First-principles data

Crystal; Space group; Theory; Result
Y2OTe2; P-6m2; AM05; "unit cell volume 134.7 Å³; number of atoms in the cell 5"
Cs2TeCl4I2; I4/m; r²SCAN; volume of the unit cell (Z = 2) 677.0 Å³
Cr9CoB6 (chromium cobalt boride); I4/m; r²SCAN; "unit cell volume 292.5 Å³; number of formula units Z 2; volume per atom 9.140 Å³"
AlHTe; P21/c; r2SCAN+rVV10; "conventional cell volume (12 atoms) 249.7 Å³; volume per atom 20.81 Å³"